First-principles data

Within PBEsol, MoN (P63/mmc) is found to have a unit-cell volume (8 atoms) of 78.47 Å³.